Computed values

IrNbP [No. 189] | r2SCAN meta-GGA | unit cell volume (Z = 3): 130.6 Å³
Ta2Mg3O8 [No. 88] | r2SCAN meta-GGA | unit cell volume (Z = 8): 1177 Å³
NbMgO3 [No. 161] | r2SCAN meta-GGA | unit cell volume (hexagonal axes): 332.4 Å³ | number of formula units Z: 6 | volume per atom: 11.08 Å³
mitrofanovite Pt3Te4 [No. 166] | rev-vdW-DF2 | unit cell volume (hexagonal axes): 500.9 Å³ | number of atoms in the cell: 21
Ti5VNiPd [Pmm2] | PET-OMat-S (machine-learned potential) | unit cell volume (8 atoms): 121.5 Å³
WZr3N6 [No. 36] | r2SCAN meta-GGA | unit cell volume: 500.0 Å³ | number of atoms in the cell: 40 | volume per atom: 12.50 Å³
LaTeO [No. 64] | MACE-MPA-0 (machine-learned potential) | unit cell volume: 559.6 Å³ | number of formula units Z: 8 | volume per atom: 23.32 Å³
Ru6Dy2Ca3NaSi6 [No. 99] | r2SCAN meta-GGA | unit cell volume (18 atoms): 361.1 Å³ | volume per atom: 20.06 Å³
TaTiHfN3 [No. 107] | SG4 | unit cell volume (Z = 2): 125.5 Å³
Bi2AgF8 [No. 12] | WC | unit cell volume (Z = 2): 295.5 Å³ | volume per atom: 13.43 Å³
L21 InTiPd2 | revTPSS | unit cell volume: 257.4 Å³ | number of formula units Z: 4
CaB2HfO6 [No. 167] | r2SCAN+SOC | unit cell volume (hexagonal axes): 680.3 Å³ | number of formula units Z: 6